Formula; Symmetry; Method; Result
B1 LiF(100)/tetragonal Rb2CaH4(001) heterointerface; -; r2SCAN+rVV10 with HSE06 band edges; "valence band offset (LiF relative to Rb2CaH4) -4.21 eV; conduction band offset (LiF relative to Rb2CaH4) 3.21 eV"
K2Sn(BO3)2; R-3m; r2SCAN shifted to the HSE06 gap; "direct optical absorption onset E_onset at 1 μm⁻¹ 5.80 eV; computed absorption onset energy minus bandgap 1.49 eV; direct optical absorption onset E_onset at 10 μm⁻¹ 6.74 eV; direct-transition absorption coefficient α(589 nm) 0.00 per μm; ideal PCE at 0.5 μm absorber thickness (direct transitions only) 0.0 %"
Mg16CuAl12; Cm; r²SCAN; "average Mg Bader charge 1.40 e; average Cu Bader charge -1.98 e; average Al Bader charge -1.70 e"
RbSrMgIn; F-43m; BEEF-vdW; "density of states N(E) averaged over approximately EF ± 0.2 eV 1.015 states/eV per atom; mean Fermi speed 4.146 10⁵ m/s"